{"compound": "YS on SiGe(110)", "method": "r2SCAN with HSE06 band edges", "remark": "this method failed its lab check", "n-type Schottky barrier [eV]": 0.92, "p-type Schottky barrier [eV]": 0.11}
{"compound": "Pt₂Si(101) (I4/mmm)/AlNbO₄(001) (C2/m) interface, lattice match 2", "method": "r2SCAN+rVV10 with HSE06 band edges", "remark": "this method failed a lab check: a barrier's change between two metals on one substrate", "n-type Schottky barrier [eV]": 1.28, "p-type Schottky barrier [eV]": 3.83}
{"compound": "amorphous Pr₀.₇Al₀.₃O₁.₅ in contact with GaN", "method": "r2SCAN with hybrid band edges", "remark": "a learned potential made the glass; this method failed a lab check: barrier for electrons; 4f levels left out", "ΔE_c (barrier for electrons) [eV]": 1.749}
{"compound": "Zr₂Cu deposited on GaAs(110)", "method": "r2SCAN with HSE06 band edges", "remark": "this method failed its lab check", "n-type Schottky barrier [eV]": 0.44, "p-type Schottky barrier [eV]": 0.79}
{"compound": "CuAl(101̄) (C2/m)/Cs₂S₃(110) (Cmc2₁) interface", "method": "r2SCAN+rVV10 with HSE06 band edges", "remark": "this method failed a lab check: a barrier's change between two metals on one substrate", "n-type Schottky barrier [eV]": 1.87, "p-type Schottky barrier [eV]": 0.54}
{"compound": "B in place of Ge at the interface of Al(001) on Ge(001)", "system": "1.55×10¹⁴ per cm²", "method": "r2SCAN", "remark": "the Fermi level reaches a band edge; an idealized interface; this method failed its lab check", "n-type SBH [eV]": 0.36, "barrier height for hole injection from the contact [eV]": -0.01}
{"compound": "Ag(111) (Fm3̄m)/Sr₂Sn(001) (Pnma) interface, lattice match 4", "method": "r2SCAN+rVV10 with HSE06 band edges", "remark": "this method failed a lab check: a barrier's change between two metals on one substrate", "n-type Schottky barrier [eV]": 0.363, "p-type Schottky barrier [eV]": 0.165}
{"compound": "P4132 Mo3Al2C(110) on Fd-3m Gd2Ti2O7(110)", "method": "r2SCAN+rVV10 with HSE06 band edges", "remark": "this method failed a lab check: a barrier's change between two metals on one substrate; 4f levels left out", "n-type Schottky barrier [eV]": 0.62, "p-type Schottky barrier [eV]": 3.87}